Formula	Symmetry	Method	Result
Al2 Cu4 La1	I4/mmm	r²SCAN	Vzz at the La nucleus -6.42 ×10²¹ V/m²; asymmetry parameter η of the La EFG tensor 0.00; abs(CQ) for La 32.0 MHz; highest nuclear quadrupole resonance frequency of lanthanum 6.85 MHz; Vzz at the Cu nucleus 1.10 ×10²¹ V/m²; asymmetry parameter η of the Cu EFG tensor 0.44
As1 Sc1 Te1	P4/nmm	PBEsol	formation energy from the elements -1.04 eV atom⁻¹